| Crystal | Symmetry | System | Theory | Remark | Result |
|---|---|---|---|---|---|
| Hf2Te | C2/m | - | r²SCAN | - | modulus of elasticity in shear 42.0 GPa; E 108 GPa; Poisson's ratio σ 0.29; density 11.2 g/cm^3; bulk modulus 85.1 GPa; elastic anisotropy (universal index) 0.89 |
| Ca4Zr3O10 | No. 139 | - | DFT-LDA | - | calculated energy gap 3.00 eV |
| Y3ZnN | Pm-3m | - | r²SCAN | - | calculated energy gap 0.00 eV |
| VCoIr | No. 194 | - | r²SCAN | - | dNN(V–Co) 2.35 Å; shortest Ir–Ir distance 2.62 Å |
| hexagonal V2AlC(10-10)/orthorhombic MgTe2O5(110) stack | - | - | r2SCAN+rVV10 with HSE06 band edges | this method failed a lab check: a barrier's change between two metals on one substrate | barrier height ΦBn 3.00 eV; barrier height ΦBp 0.27 eV |
| ilmenite-type LiNbO3 | No. 148 | manganese incorporated on the lithium sublattice | r2SCAN with HSE06 band edges | further charges may be stable | (2−/3−) defect level above the top of the valence band 4.67 eV; (2−/3−) defect level below the bottom of the conduction band 0.83 eV; (3−/4−) defect level above the top of the valence band 5.26 eV; (3−/4−) defect level below the bottom of the conduction band 0.23 eV |
| CsLiBaF4 | Cmcm | - | r2SCAN shifted to the HSE06 gap | - | photon energy hν at the 1 per micron onset of direct absorption 8.76 eV; calculated absorption onset energy minus bandgap 0.53 eV; photon energy hν at the 10 per micron onset of direct absorption 9.50 eV; direct-transition absorption coefficient α(589 nm) 0.00 per μm; theoretical maximum power conversion efficiency of a 0.5 μm thick solar cell from direct absorption 0.0 % |
| HgZn2PuO6 | No. 1 | - | r²SCAN | - | E_form -1.72 eV per atom |